PET-OMat-S (machine-learned potential) run on Ag4 Ge1 S6 Si1 (space group No. 1) finished: volume of the unit cell = 267.4 Å³, number of formula units Z = 1, volume per atom = 22.28 Å³
DFT-PBEsol run on Co1 Fe1 Rh1 V1 (space group No. 47) finished: unit cell volume (4 atoms) = 46.35 Å³
r2SCAN+rVV10 run on Rb2GeSe3 (space group P-1) finished: volume of the unit cell = 402.5 Å³, number of atoms in the cell = 12
MACE-MPA-0 (machine-learned potential) run on Cl3 K2 Na1 (space group No. 164) finished: cell volume V (Z = 1) = 176.1 Å³
hybrid DFT (HSE06) run on α-ThSi2-type LaGe2 (space group No. 141) finished: conventional cell volume (Z = 4) = 287.3 Å³
r2SCAN+rVV10 run on Tl2MnSnS4 (space group I-42m) finished: conventional cell volume = 394.7 Å³, number of formula units Z = 2
DFT-PBE run on LaGd2O3Cl3 (space group Pmmn) finished: unit-cell volume (Z = 2) = 333.9 Å³
GFN1-xTB (tight binding) run on Si3CGe2 (space group P3m1) finished: unit-cell volume (Z = 1) = 113.3 Å³
DFT (r2SCAN) run on Al6 La1 Lu1 Mn2 (space group No. 225) finished: cell volume (Z = 4) = 750.5 Å³, volume per atom = 18.76 Å³
MS2 run on Al5 Ta3 (space group No. 65) finished: volume of the conventional unit cell (16 atoms) = 256.8 Å³, volume per atom = 16.05 Å³
DFT (r2SCAN) run on Hg3BeSeTe3 (space group Pmm2) finished: cell volume = 242.9 Å³, number of formula units Z = 1
DFT-PBEsol run on AgReO4 scheelite finished: unit-cell volume (Z = 4) = 323.0 Å³
GFN1-xTB (tight binding) run on In6As3SbP2 (space group P31m) finished: unit cell volume (Z = 1) = 340.0 Å³
DFT-PBE run on Cu2TlInSe4 (space group I-4) finished: cell volume (16 atoms) = 416.7 Å³
DFT (r2SCAN) run on Cu2 F11 K7 (space group No. 38) finished: volume of the unit cell (Z = 2) = 670.8 Å³
DFT (r2SCAN) run on HgZn3O4 (space group P-4m2) finished: cell volume (8 atoms) = 104.3 Å³
PET-OMat-S (machine-learned potential) run on Ga1 Sb1 Ti6 (space group No. 200) finished: unit cell volume (Z = 1) = 136.8 Å³
DFT-PBEsol run on Cs2PdSe8 (space group I41/acd) finished: unit cell volume (88 atoms) = 2846 Å³, volume per atom = 32.34 Å³
r2SCAN+rVV10 run on Br4 Li2 Sr1 (space group No. 12) finished: cell volume V (14 atoms) = 416.6 Å³
r2SCAN+rVV10 run on PbTe (space group I4/mmm) finished: cell volume = 290.9 Å³, number of atoms in the cell = 8
r2SCAN+rVV10 run on tetragonal Heusler Rh2FeSn finished: cell volume V = 118.2 Å³, number of atoms in the cell = 8
rev-vdW-DF2 run on Al1 F1 Se1 (space group No. 2) finished: volume of the conventional unit cell = 114.9 Å³, number of formula units Z = 2
SevenNet-0 (machine-learned potential) run on L12 PtAu3 (space group No. 221) finished: unit-cell volume = 69.61 Å³, number of formula units Z = 1
PET-MAD-S 1.6 (machine-learned potential) run on Ti4GeC2P (space group P-6m2) finished: cell volume (8 atoms) = 103.3 Å³